Computed values

Compound; Symmetry; System; Theory; Surface electron affinity [eV]
Rb2AgTaS4 (010) surface; Fddd; 10.1 Å film; DFT-PBEsol; 3.20
Ca5CoO6 (111) surface; C2/m; outermost layer Ca2O2, subsurface CaCoO2, from the bulk band edges; DFT-HSE06; 0.24